{"compound": "Sc2(CN2)3", "space_group": "R-3c", "system": "Zn on Sc's site", "method": "r2SCAN with HSE06 band edges", "remark": "further charges may be stable", "PL FWHM (300 K, electron capture, initial charge 0) [eV]": 0.56}
{"compound": "InBPSb", "space_group": "P3m1", "system": "ε_[1-100] = -1.2%, uniaxial", "method": "MACE-MPA-0 (machine-learned potential)", "strain-induced change in total energy [meV per atom]": 0.789, "tension-positive uniaxial stress [GPa]": -0.950}
{"compound": "ordered Mg0.5Cd0.5Te", "space_group": "Pmc2_1", "system": "Co incorporated on the Mg sublattice (Co_Mg), at the allowed chemical potentials that minimize its formation energy", "method": "r2SCAN+rVV10 with HSE06 band edges", "ΔHf (EF = E_VBM + Eg/2) [eV]": 0.54}
{"compound": "TbPtAl", "space_group": "Pnma", "method": "r2SCAN meta-GGA", "imaginary part of the interband dielectric function at 0.5 eV": 45, "imaginary part of the interband dielectric function at 0.75 eV": 45, "imaginary part of the interband dielectric function at 1 eV": 43, "imaginary part of the interband dielectric function at 1.25 eV": 35, "imaginary part of the interband dielectric function at 1.5 eV": 25, "imaginary part of the interband dielectric function at 2 eV": 14}
{"compound": "HfRhPtZn", "space_group": "F-43m", "method": "r2SCAN meta-GGA", "partial DOS of Hf 5d states at EF per eV and Hf atom": 0.57, "partial DOS of Rh 4d states at EF per eV and Rh atom": 0.92, "partial DOS of Pt 5d states at EF per eV and Pt atom": 0.41, "partial DOS of Zn 3d states at EF per eV and Zn atom": 0.008}
{"compound": "cubic perovskite cesium lead trichloride", "method": "BLYP", "heat of formation [eV/atom]": -1.62}
{"compound": "beta-copper monoselenide", "system": "(001) surface, outermost layer Se, subsurface Cu", "method": "r2SCAN meta-GGA", "azimuthally averaged tensile surface stress [N/m]": 3.9}
{"compound": "CaNi4O6", "space_group": "Cmcm", "method": "r2SCAN+U", "incompressibility [GPa]": 170}